First-principles data

compound, symmetry, theory, surface energy [J m-2], workfunction ϕ [eV]
cubic C4Ta3Ti, "Pm-3m, #221", "r2SCAN, for its lowest face", 1.69, 3.62